Computed values

crystal; space group; method; result
CdSnO3; R3c; MACE-MPA-0 (machine-learned potential); volume of the unit cell (hexagonal axes, 30 atoms) 385.3 Å³
Hg4S3Te; P3m1; PBEsol; "volume of the unit cell 219.9 Å³; number of formula units Z 1"